Calculated properties

We ran r2SCAN on F<sub>5</sub>KNaNbO [P4/nmm, no. 129] and found that its in-plane (ab) electron effective mass is 11 m_0. When conduction electrons in F<sub>2</sub>Sr<sub>2</sub>Te [I4/mmm, no. 139] is calculated with HSE06 + spin-orbit coupling, the maximum PF/τ at 300 K is 10 ×10¹⁰ W/(m K² s), the maximum PF/τ at 600 K is 23 ×10¹⁰ W/(m K² s) and the maximum PF/τ at 900 K is 37 ×10¹⁰ W/(m K² s).